We ran r²SCAN, against HSE06's band edges on the point defect Cdᵢ in La₃O₆Sn (#148) and found that its donor ionisation energy (E_C − E_D) is 1.93 eV.

We ran r²SCAN, against HSE06's band edges on the point defect As(Se) in Ga₂Se₄Sr (#70) and found that its donor ionisation energy (E_C − E_D) is 2.23 eV, its acceptor ionization energy is 1.20 eV, its deepest defect energy level (above the VBM or below the CBM, whichever is closer) is 1.20 eV, its photon energy at the acceptor emission maximum is 1.34 eV and its classical capture barrier is 0.83 eV.

When Li on Sn's site in Ba3SnO4 (Pmn21) is calculated with r²SCAN, against HSE06's band edges, the donor ionisation energy (E_C − E_D) is 2.35 eV, the acceptor ionization energy is 0.55 eV and the deepest defect energy level (above the VBM or below the CBM, whichever is closer) is 0.55 eV.

We ran r²SCAN, against HSE06's band edges on the point defect Si(Al) in AlO₃Y perovskite and found that its donor ionisation energy (E_C − E_D) is 0.78 eV, its acceptor ionization energy is 6.58 eV and its deepest defect energy level (above the VBM or below the CBM, whichever is closer) is 0.78 eV.

We ran r²SCAN, against HSE06's band edges on the point defect Pt(Al) in Al₂O₅Sn (#63) and found that its donor ionisation energy (E_C − E_D) is 1.49 eV, its acceptor ionization energy is 3.61 eV and its deepest defect energy level (above the VBM or below the CBM, whichever is closer) is 1.49 eV.

We ran r²SCAN+rVV10, against HSE06's band edges on the point defect Hᵢ in ordered BeGe₀.₅Si₀.₅As₂ (#5) and found that its donor ionisation energy (E_C − E_D) is 0.80 eV, its acceptor ionization energy is 0.72 eV, its deepest defect energy level (above the VBM or below the CBM, whichever is closer) is 0.72 eV and its formation energy of interstitial H⁺ with the Fermi level at the valence band maximum is 1.44 eV.

We ran r²SCAN, against HSE06's band edges on Fe on Ag's site in Ag3Cu3P2S8 (P1) and found that its donor ionisation energy (E_C − E_D) is 1.27 eV, its acceptor ionization energy is 2.32 eV and its deepest defect energy level (above the VBM or below the CBM, whichever is closer) is 1.06 eV.

We ran r²SCAN, against HSE06's band edges on the point defect In(Zn) in MgSe₃Zn₂ (#9) and found that its donor ionisation energy (E_C − E_D) is 0.40 eV and its deepest defect energy level (above the VBM or below the CBM, whichever is closer) is 0.40 eV.

We ran r²SCAN, against HSE06's band edges on Tl on Pb's site in Pb2ScNbO6 (R3) and found that its donor ionisation energy (E_C − E_D) is 2.78 eV, its acceptor transition level of the dopant relative to the valence-band maximum is 1.14 eV and its deepest defect energy level (above the VBM or below the CBM, whichever is closer) is 1.14 eV.

We ran r²SCAN, against HSE06's band edges on the point defect Mnᵢ in O₁₆Sr₂Zr₇ (#148) and found that its donor ionisation energy (E_C − E_D) is 1.15 eV, its acceptor ionization energy is 4.70 eV and its deepest defect energy level (above the VBM or below the CBM, whichever is closer) is 2.49 eV.

We ran r²SCAN+rVV10, against HSE06's band edges on interstitial H in Hg3Ge23 (Pm-3n) and found that its donor ionisation energy (E_C − E_D) is 0.19 eV, its acceptor ionization energy is 1.12 eV, its deepest defect energy level (above the VBM or below the CBM, whichever is closer) is 0.19 eV and its formation energy of interstitial H⁺ with the Fermi level at the valence band maximum is 1.01 eV.

We ran r²SCAN+rVV10, against HSE06's band edges on the point defect Li(Mg) in ordered Mg₀.₇₅Hg₀.₂₅Te (#215) and found that its donor ionisation energy (E_C − E_D) is 1.65 eV, its acceptor ionization energy is 0.38 eV, its deepest defect energy level (above the VBM or below the CBM, whichever is closer) is 0.38 eV, its defect emission peak energy is 1.14 eV and its classical capture barrier is 0.70 eV.

When the point defect Hᵢ in BSe (#12) is calculated with r²SCAN+rVV10, against HSE06's band edges (remark: relaxed again to an a axis 12% shorter than its try's), the donor ionisation energy (E_C − E_D) is 1.61 eV, the acceptor ionization energy is 1.39 eV, the deepest defect energy level (above the VBM or below the CBM, whichever is closer) is 1.39 eV and the formation energy of interstitial H⁺ with the Fermi level at the valence band maximum is 0.99 eV.

We ran r²SCAN, against HSE06's band edges on Pd on Ag's site in chalcopyrite AgInS2 (I-42d) and found that its donor ionisation energy (E_C − E_D) is 1.01 eV, its deepest defect energy level (above the VBM or below the CBM, whichever is closer) is 0.45 eV, its classical capture barrier is 0.97 eV and its photon energy at the acceptor emission maximum is 0.83 eV.

When the point defect Brᵢ in O₂Sn₃Sr₉ (#164) is calculated with a hydrogen-like model (on r²SCAN's band mass) (remark: a hydrogen-like estimate), the donor ionisation energy (E_C − E_D) is 0.00 eV and the deepest defect energy level (above the VBM or below the CBM, whichever is closer) is 0.00 eV.

We ran r²SCAN+rVV10, against HSE06's band edges on Cr on As's site in InAsS4 (I-4) and found that its donor ionisation energy (E_C − E_D) is 2.25 eV, its acceptor ionization energy is 1.55 eV and its deepest defect energy level (above the VBM or below the CBM, whichever is closer) is 1.39 eV.

When the point defect Naᵢ in ordered CdTe₀.₅Se₀.₂₅S₀.₂₅ (#121) is calculated with a hydrogen-like model (on r²SCAN+rVV10's band mass) (remark: a hydrogen-like estimate), the donor ionisation energy (E_C − E_D) is 0.01 eV and the deepest defect energy level (above the VBM or below the CBM, whichever is closer) is 0.01 eV.

When the point defect Cr(Mo) in Mo₃O₈Zn₂ (#186) is calculated with r²SCAN, against HSE06's band edges, the donor ionisation energy (E_C − E_D) is 1.72 eV, the acceptor ionization energy is 1.89 eV, the deepest defect energy level (above the VBM or below the CBM, whichever is closer) is 1.20 eV, the defect emission peak energy is 1.10 eV and the classical capture barrier is 0.48 eV.

We ran r²SCAN, against HSE06's band edges on the point defect N(O) in Ag₄O₄STe (#198) and found that its donor ionisation energy (E_C − E_D) is 1.26 eV, its deepest defect energy level (above the VBM or below the CBM, whichever is closer) is 0.55 eV and its acceptor transition level of the dopant relative to the valence-band maximum is 1.28 eV.

When the point defect N(O) in O₃PbZr (#55) is calculated with r²SCAN, against HSE06's band edges, the donor ionisation energy (E_C − E_D) is 2.73 eV, the acceptor ionization energy is 1.12 eV and the energy depth of the deepest N-related level is 1.12 eV.

We ran r²SCAN, against HSE06's band edges on the point defect Hᵢ in ordered In₀.₂₅Al₀.₇₅Sb (#31) and found that its donor ionisation energy (E_C − E_D) is 0.89 eV, its acceptor ionization energy is 0.49 eV, its deepest defect energy level (above the VBM or below the CBM, whichever is closer) is 0.49 eV and its formation energy of interstitial H⁺ with the Fermi level at the valence band maximum is 1.44 eV.

We ran r²SCAN+rVV10, against HSE06's band edges on the point defect Pᵢ in ordered GaSb₀.₂₅As₀.₇₅ (#215) and found that its donor ionisation energy (E_C − E_D) is 0.64 eV, its acceptor ionization energy is 0.47 eV and its deepest defect energy level (above the VBM or below the CBM, whichever is closer) is 0.35 eV.